DFT results

In2AlSe4 [I-4], -0.75% biaxial strain parallel to (001) by MGGAC → N(E) within ~0.2 eV of EF 0.350 states/eV per atom
GeSiO4 [I-4] by G0W0@r2SCAN → p-type Fermi surface complexity factor Nv*K* from G0W0 2.1, minimum directional hole effective mass (G₀W₀) 9.68 mₑ, mh* (G0W0, heaviest direction) 10.04 mₑ, assured Fermi surface complexity factor for holes from G0W0 2.1, assured m*_DOS,h (G₀W₀) 9.74 mₑ
Ba5Nb4O15 [P-3m1] by DFT-r2SCAN → electron occupation of the 5p subshell per barium atom 5.9, centroid of the occupied Ba 5p PDOS (E_VBM = 0) -10.19 eV, electron occupation of the 4d subshell per niobium atom 2.6, centroid of the occupied Nb 4d PDOS (E_VBM = 0) -3.14 eV, electron occupation of the 2p subshell per oxygen atom 5.0, centroid of the occupied O 2p PDOS (E_VBM = 0) -1.79 eV
orthorhombic GeS(100) contacted by hexagonal Ti(10-11) by r2SCAN+rVV10 with HSE06 band edges (remark: this method failed a lab check: a barrier's change between two metals on one substrate) → barrier height ΦBn 1.21 eV, barrier height ΦBp 0.479 eV